With DFT-r2SCAN, we obtain for NbCr$_2$P (#63) a distance to the convex hull of 162 meV per atom, a cohesive energy E$_c$ of 4.61 eV atom⁻¹, a total DOS at the Fermi energy of 0.55 per eV per atom, a bare linear specific-heat coefficient γ$_b$ of 5.16 mJ/(mol K²) and a density of 6.82 g cm⁻³.
Calculations on FrInTe (Cmcm) with r2SCAN+rVV10 yield a distance to the convex hull of 47 meV per atom, a total DOS at the Fermi energy of 0.04 per eV per atom, a bare linear specific-heat coefficient γ$_b$ of 0.27 mJ/(mol K²), a density of 6.04 g cm⁻³ and a ΔH$_f$ (incl. SOC) of -0.791 eV atom⁻¹.
With DFT-r2SCAN, we obtain for Sr$_3$MgGe$_2$ (#72) a vib. entropy (50 K) of 37.2 J/(mol K), a vib. entropy (100 K) of 100.8 J/(mol K), a vib. entropy (200 K) of 189.6 J/(mol K), a vib. entropy (298 K) of 246.0 J/(mol K), a vib. entropy (600 K) of 349.2 J/(mol K) and a vib. entropy (1000 K) of 424.8 J/(mol K).
With r2SCAN+U, we obtain for CuCo$_2$(PO$_4$)$_2$ (#2) a heat capacity at 50 K and constant volume of 30 J/(mol K), a heat capacity at 100 K and constant volume of 88 J/(mol K), a heat capacity at 200 K and constant volume of 169 J/(mol K), a heat capacity at 298 K and constant volume of 217 J/(mol K), a heat capacity at 600 K and constant volume of 283 J/(mol K) and a heat capacity at 1000 K and constant volume of 308 J/(mol K).
Calculations on VNi$_7$ (#225) with PBEsol+DMFT yield a Sommerfeld coefficient γ of 53.456 mJ/(mol K²).
Calculations on VFe$_2$Pt (#123) with DFT-r2SCAN yield a distance to the convex hull of 36 meV per atom, a cohesive energy E$_c$ of 5.24 eV atom⁻¹, a total DOS at the Fermi energy of 0.61 per eV per atom, a bare linear specific-heat coefficient γ$_b$ of 5.80 mJ/(mol K²), a density of 11.3 g cm⁻³ and a ΔH$_f$ (incl. SOC) of -0.313 eV atom⁻¹.
Calculations on FePd$_5$ (#155) with DFT-r2SCAN yield a distance to the convex hull of 39 meV per atom, a cohesive energy E$_c$ of 4.29 eV atom⁻¹, a total DOS at the Fermi energy of 0.62 per eV per atom, a bare linear specific-heat coefficient γ$_b$ of 8.76 mJ/(mol K²) and a density of 11.14 g cm⁻³.
Calculations on AlIrO3 (P63/mmc) with PET-MAD, harmonic, at constant volume, on a structure that the potential relaxed and DFT didn't yield a lattice specific heat C$_v$ at 298 K (harmonic phonons, ML potential) of 85.0 J/(mol K).
With DFT-r2SCAN, we obtain for CrAu14Zn (Amm2) a distance to the convex hull of 30 meV per atom, a cohesive energy E$_c$ of 3.34 eV atom⁻¹, a total DOS at the Fermi energy of 0.31 per eV per atom, a bare linear specific-heat coefficient γ$_b$ of 11.5 mJ/(mol K²), a density of 17.29 g cm⁻³ and a ΔH$_f$ (incl. SOC) of -0.036 eV atom⁻¹.
With DFT-r2SCAN, we obtain for Sc2ON (C2/c) a distance to the convex hull of 0.0 meV per atom, a cohesive energy E$_c$ of 6.69 eV atom⁻¹, a total DOS at the Fermi energy of 0.25 per eV per atom, a bare linear specific-heat coefficient γ$_b$ of 2.36 mJ/(mol K²) and a density of 4.46 g cm⁻³.
With r2SCAN+rVV10, we obtain for Ag$_2$Sn$_3$Te$_4$ (#12) a heat capacity at 50 K and constant volume of 145.8 J/(mol K), a heat capacity at 100 K and constant volume of 198.0 J/(mol K), a heat capacity at 200 K and constant volume of 217.8 J/(mol K), a heat capacity at 298 K and constant volume of 221.4 J/(mol K), a heat capacity at 600 K and constant volume of 224.1 J/(mol K) and a heat capacity at 1000 K and constant volume of 224.1 J/(mol K).
With DFT-r2SCAN, we obtain for ZrIrSb (#216) a heat capacity at 50 K and constant volume of 20.7 J/(mol K), a heat capacity at 100 K and constant volume of 49.2 J/(mol K), a heat capacity at 200 K and constant volume of 66.6 J/(mol K), a heat capacity at 298 K and constant volume of 71.1 J/(mol K), a heat capacity at 600 K and constant volume of 73.8 J/(mol K) and a heat capacity at 1000 K and constant volume of 74.4 J/(mol K).
Calculations on Rb$_2$BaInAs$_2$ (#26) with r2SCAN+rVV10 yield a distance to the convex hull of 39 meV per atom, a cohesive energy E$_c$ of 2.87 eV atom⁻¹, a total DOS at the Fermi energy of 0.23 per eV per atom, a bare linear specific-heat coefficient γ$_b$ of 3.24 mJ/(mol K²) and a density of 4.69 g cm⁻³.
With r2SCAN, harmonic, we obtain for CaLaN4 (C2) a band-edge frequency ratio f$_{upper}$/f$_{lower}$ of the first phononic bandgap calculated with r2SCAN (1 if no gap exists) of 1.12, a zero-point energy (r2SCAN) of 69.6 meV per atom and a S$_{vib}$(298 K, r2SCAN) of 132.6 J/(mol K).
With PBEsol+DMFT at 600 K with a fixed double counting, we obtain for Ta$_2$Fe$_3$Ge (#194) a percentage of magnetic-ion-derived states at the poorer edge of the DMFT gap E$_g$, reported as 0 if E$_g$ is zero or set by a wide band of 0.00 % and an electronic heat capacity coefficient by DMFT of 73.2 mJ/(mol K²).
Calculations on Ba$_2$HBr$_2$F (#115) with r2SCAN+rVV10 yield a heat capacity at 50 K and constant volume of 59.4 J/(mol K), a heat capacity at 100 K and constant volume of 96.6 J/(mol K), a heat capacity at 200 K and constant volume of 118.2 J/(mol K), a heat capacity at 298 K and constant volume of 128.4 J/(mol K), a heat capacity at 600 K and constant volume of 142.2 J/(mol K) and a heat capacity at 1000 K and constant volume of 146.4 J/(mol K).
With DFT-r2SCAN, we obtain for Sr$_2$CuS$_3$ (#71) a distance to the convex hull of 83 meV per atom, a cohesive energy E$_c$ of 4.38 eV atom⁻¹, a total DOS at the Fermi energy of 0.11 per eV per atom, a bare linear specific-heat coefficient γ$_b$ of 1.56 mJ/(mol K²) and a density of 3.92 g cm⁻³.
Calculations on RhCo$_3$Pt (#160) with PBEsol+DMFT yield a Sommerfeld coefficient γ of 74.20 mJ/(mol K²).
Calculations on OsRuFe$_2$P$_4$ (#6) with PBEsol+DMFT yield a Sommerfeld coefficient γ of 12.768 mJ/(mol K²).
Calculations on Nb$_2$Ag (#12) with PBEsol+DMFT yield a Sommerfeld coefficient γ of 5.268 mJ/(mol K²).
With DFT-r2SCAN, we obtain for HfZrZn2In (Amm2) a distance to the convex hull of 0.0 meV per atom, a cohesive energy E$_c$ of 3.83 eV atom⁻¹, a total DOS at the Fermi energy of 0.41 per eV per atom, a bare linear specific-heat coefficient γ$_b$ of 4.85 mJ/(mol K²), a density of 9.20 g cm⁻³ and a ΔH$_f$ (incl. SOC) of -0.354 eV atom⁻¹.
Calculations on Rh2Al3 (I4/mmm) with DFT-r2SCAN yield a distance to the convex hull of 63 meV per atom, a cohesive energy E$_c$ of 5.26 eV atom⁻¹, a total DOS at the Fermi energy of 0.61 per eV per atom, a bare linear specific-heat coefficient γ$_b$ of 7.25 mJ/(mol K²) and a density of 6.95 g cm⁻³.
With PBEsol+DMFT, we obtain for Rh$_2$MgIn (#123) a Sommerfeld coefficient γ of 3.636 mJ/(mol K²).
With r2SCAN+rVV10, we obtain for FeNbTe$_3$ (#11) a heat capacity at 50 K and constant volume of 48.0 J/(mol K), a heat capacity at 100 K and constant volume of 89.0 J/(mol K), a heat capacity at 200 K and constant volume of 113.5 J/(mol K), a heat capacity at 298 K and constant volume of 119.5 J/(mol K), a heat capacity at 600 K and constant volume of 123.5 J/(mol K) and a heat capacity at 1000 K and constant volume of 124.0 J/(mol K).